Within DFT (r2SCAN), electron self-trapping in orthorhombic Ba3AlF9 [Pnma] is found to have an energy gain upon self-trapping of 0.82 eV, an Ec − Et of 2.71 eV, an energy cost of the lattice distortion of 1.89 eV and a hopping activation energy Ea of 0.57 eV.
Within DFT (PBEsol), trigonal NiAgCu2In2(11-20) [P3m1] (4.4 Å thick film) is found to have a WF of 4.31 eV.
Within hybrid DFT (HSE06), tetragonal Ba4Zr3TiO12(101) [P4/mmm] (terminated by O (out of BaO), with TiO (out of TiO2), O (out of BaO), ZrO (out of ZrO2) and BaO beneath, from the bulk band edges) is found to have a VBM depth below vacuum of 6.96 eV.
triclinic InI7 [P-1] was studied in r²SCAN+rVV10, where its lowest optical phonon frequency ω_opt(Γ) equals 24 cm⁻¹ and its highest zone-centre vibrational frequency including the LO shift equals 172 cm⁻¹.
monoclinic CuGa2Se3Cl [Cm] was studied in r²SCAN+rVV10, where its convex hull distance ΔE_hull equals 31 meV atom⁻¹, its cohesive energy (E_coh) equals 3.54 eV per atom and its D_calc equals 4.79 g/cm^3.
A Cd-on-Ag substitution in thenardite-type Ag2SO4 was studied in r²SCAN with HSE06 band edges (remark: further charges may be stable), where its no. of unpaired e⁻ (charge +1) equals 0.00 and its no. of unpaired e⁻ (charge 0) equals 1.
hexagonal Y6ZnSb2 [P-62m] was studied in r²SCAN+rVV10, where its 4d-projected local density of states at the Fermi level per eV per yttrium atom equals 0.50, its 3d-projected local density of states at the Fermi level per eV per zinc atom equals 0.011, its 5s-projected local density of states at the Fermi level per eV per antimony atom equals 0.004 and its 5p-projected local density of states at the Fermi level per eV per antimony atom equals 0.062.
Within hybrid DFT (HSE06), Ce on Sm's site in Sm(SeO3)Cl [Pnma] (remark: 4f levels left out) is found to have an ε(+/0) − Ev of 1.65 eV, an Ec − ε(+/0) of 4.39 eV, an ε(0/2-) − Ev of 4.81 eV, an Ec − ε(0/2-) of 1.23 eV, an ε(2-/3-) − Ev of 5.56 eV and an Ec − ε(2-/3-) of 0.48 eV.
hexagonal TiVGeC [P63mc] was studied in DFT (r2SCAN), where its Ge 4p PDOS per atom integrated over occupied states equals 2.9, its DOS-weighted average of E − EF over occupied Ge 4p states equals -3.56 eV, its C 2p PDOS per atom integrated over occupied states equals 3.3 and its DOS-weighted average of E − EF over occupied C 2p states equals -4.16 eV.
NiCuSn4 [P4/mmm] (+3.6% shear strain between [110] and [001]) was studied in SevenNet-0 (machine-learned potential), where its lowest zone-centre optic mode frequency (negative when imaginary) equals 38.22 cm⁻¹.
Within DFT (r2SCAN), orthorhombic TiRuO4 [Cmmm] is found to have an absorption cross section per unit volume of a small sphere in water from 400 to 700 nm of 9.4 μm²/μm³ and an absorption cross section per unit volume of a small sphere in water from 700 to 1350 nm of 3.5 μm²/μm³.
Within DFT (r2SCAN), rhombohedral NiCu3 [R-3m] is found to have a Ni 3d PDOS per atom integrated over occupied states of 8.9, a DOS-weighted average of E − EF over occupied Ni 3d states of -1.73 eV, a Cu 3d PDOS per atom integrated over occupied states of 9.8 and a DOS-weighted average of E − EF over occupied Cu 3d states of -3.04 eV.
monoclinic C2H7O8PSr [P21/c] was studied in r²SCAN+rVV10, where its O 2p PDOS per atom integrated over occupied states equals 4.9 and its VBM-referenced center of mass of the occupied O 2p partial DOS equals -3.06 eV.
Within hybrid DFT (HSE06), C2H2AgN7O4 [P212121] is found to have a calculated smallest direct band-gap energy Eg,dir of 4.07 eV and a calculated band gap with SOC of 4.03 eV.
TaMnNi6 [P4/mmm] was studied in DFT (r2SCAN), where its density of states within about 0.2 eV of the Fermi energy equals 0.552 states/eV per atom, its DOS spin polarization near EF equals -33.12 %, its max. atomic spin moment ms equals 3.858 μB and its local orbital moment on the most magnetic species equals 0.011 μB.
Within PBE0, Lu on Hf's site next to Y on Hf's site in monoclinic HfO2 [P21/c] (remark: the host may rearrange around Lu_Hf–Y_Hf(+1)) is found to have an ε(+/0) − Ev of 0.68 eV.
monoclinic Sr2GeNAs(010) [P21/m] (7.9 Å thick film) was studied in DFT (PBEsol), where its E_vac − E_CBM equals 2.78 eV.
Within DFT (r2SCAN), Ca2PdAu6 [P-3m1] is found to have a reflectivity (450 nm) of 56 %, a reflectivity (550 nm) of 58 %, a reflectivity (633 nm) of 60 % and a reflectivity (650 nm) of 61 %.
rhombohedral BaIrCuZn [R3m] was studied in DFT (r2SCAN), where its reflectivity (450 nm) equals 53 %, its reflectivity (550 nm) equals 54 %, its reflectivity (633 nm) equals 53 % and its reflectivity (650 nm) equals 53 %.
rhombohedral K3NaNp3Se8 [R-3m] was studied in r²SCAN+rVV10, where its fully spin-polarised energy range at the top of the valence band equals 0.17 eV and its absolute difference between majority- and minority-spin CBM energies equals 0.00 eV.
A Ni-on-Al substitution in rhombohedral Al4C3 (Wyckoff position 6c at (0, 0, 0.29)) was studied in r²SCAN with HSE06 band edges, where its ZPL position for hole capture by a center of charge -2 equals 1.45 eV, its E_rel (h⁺ capture at q = -2) equals 0.50 eV, its ⟨ħω⟩ (h⁺ capture, initial q = -2) equals 45 meV, its Huang–Rhys factor (lower bound) for hole capture in the -2 charge state equals 11.2, its classical energy barrier for hole capture by multiphonon emission at charge -2 equals 0.45 eV and its PL band maximum ħω_max for radiative capture of a VBM hole in charge state -2 equals 0.95 eV.
Within DFT (r2SCAN), Zr3TiO [Pm-3m] is found to have a 11 component of the elastic stiffness tensor in Voigt notation of 225 GPa, a 12 component of the elastic stiffness tensor in Voigt notation of 95.0 GPa and a 44 component of the elastic stiffness tensor in Voigt notation of 82.3 GPa.
K2VCl3F [Immm] (spins ferromagnetic) was studied in optB88-vdW (remark: doubtful: the gap is so narrow that the bands may be crossed or inverted), where its calculated Eg equals 0.13 eV.
hexagonal CrTe2 [P63/mmc] was studied in r²SCAN+rVV10, where its shortest Cr–Te bond length equals 2.71 Å.